crystal	space group	theory	result
Sr3SeTe2	Immm	DD-PBE0	computed smallest direct gap 3.443 eV
RhSbBr6	C2	r2SCAN+rVV10	average electron effective mass 1.70 m_0